Mg$_3$Hg$_2$Se$_2$Te$_3$ (space group Imm2)
functional: MACE-MPA-0 (machine-learned potential)
cell volume: 662.8 Å³
number of atoms in the cell: 20

HgSe (space group Pnma)
functional: rev-vdW-DF2
volume of the unit cell: 217.4 Å³
number of atoms in the cell: 8

Sc$_4$As$_3$S (space group Cmmm)
functional: HSE06 hybrid DFT
cell volume (Z = 2): 315.2 Å³

MgY$_4$Se$_7$ (space group Cm)
functional: PET-OMat-S (machine-learned potential)
unit cell volume: 609.1 Å³
number of atoms in the cell: 24
volume per atom: 25.38 Å³

silver selenogallate (space group P-4m2)
functional: DFT-LDA
volume of the unit cell: 94.57 Å³
number of atoms in the cell: 4

SrAlSi (space group Cmcm)
functional: DFT (PBEsol)
unit cell volume: 271.1 Å³
number of formula units Z: 4

ZrNb2MoN4 (space group P3m1)
functional: PET-OMat-S (machine-learned potential)
unit cell volume: 89.43 Å³
number of atoms in the cell: 8
volume per atom: 11.18 Å³

U$_2$Ta (space group P6/mmm)
functional: HSE06 hybrid DFT
unit cell volume: 56.78 Å³
number of formula units Z: 1

MnN$_2$Se$_2$ (space group P-3m1)
functional: rev-vdW-DF2
conventional cell volume (5 atoms): 102.8 Å³
volume per atom: 20.55 Å³

Li$_2$Ag$_2$SiTe$_4$ (space group I-42m)
functional: r2SCAN meta-GGA
unit-cell volume (18 atoms): 489.6 Å³
volume per atom: 27.20 Å³

Hg$_4$SeTe$_3$ (space group I-42m)
functional: r2SCAN meta-GGA
cell volume V: 544.5 Å³
number of formula units Z: 2

Ag$_2$InSn (space group Amm2)
functional: SG4
unit cell volume: 165.2 Å³
number of formula units Z: 2

I$_3$BrCl$_4$ (space group Pm)
functional: rVV10
cell volume (8 atoms): 283.9 Å³

Sr$_2$NiCuP$_2$ (space group P-6m2)
functional: r2SCAN meta-GGA
unit cell volume: 121.5 Å³
number of atoms in the cell: 6

GeSSe (space group P3m1)
functional: DFT-LDA
conventional cell volume: 60.17 Å³
number of formula units Z: 1
volume per atom: 20.06 Å³

rhombohedral Rb2InBiI6 (space group R3)
functional: HSE06 hybrid DFT
conventional cell volume (hexagonal axes, Z = 3): 1489 Å³
volume per atom: 49.64 Å³

Sc$_4$AgGa$_2$In (space group R-3m)
functional: DFT (PBEsol)
unit cell volume (hexagonal axes, Z = 3): 467.1 Å³

Zr$_5$Nb$_3$N$_8$ (space group Im-3m)
functional: DFT (PBEsol)
conventional cell volume (64 atoms): 721.9 Å³

NbPtAl (space group F-43m)
functional: r2SCANh
volume of the unit cell: 219.2 Å³
number of atoms in the cell: 12

ZrIrSi (space group Pnma)
functional: r2SCAN meta-GGA
volume of the conventional unit cell (Z = 4): 192.4 Å³
volume per atom: 16.04 Å³

Zn2Ru5Se10S2 (space group Pca21)
functional: r2SCAN meta-GGA
volume of the conventional unit cell: 1367 Å³
number of atoms in the cell: 76

KSe$_4$S$_4$ (space group I-4)
functional: HSE06 hybrid DFT
volume of the conventional unit cell (18 atoms): 612.1 Å³
volume per atom: 34.01 Å³

Tl$_2$Pd$_5$Se$_6$ (space group R-3m)
functional: r2SCAN meta-GGA
unit-cell volume (hexagonal axes): 873.2 Å³
number of atoms in the cell: 39

Cd4Se3Te (space group Cm)
functional: DFT (PBEsol)
volume of the unit cell: 474.7 Å³
number of atoms in the cell: 16